Simulation summary

Crystal; Symmetry; Method; Remark; Magnetic moment per formula unit [μB]
K-Pt-In compound K2Pt2In; #71; r2SCAN meta-GGA; -; 0.00
Mg-In compound Mg13In3; #187; r2SCAN meta-GGA; -; 0.00
CeAg2Ge2 (cerium silver germanide); #139; AM05; -; 0.76
CsVMo2O8 (cesium vanadium molybdenum oxide); #164; PBEsol+SOC; other calculations of this phase find no net moment; 2.00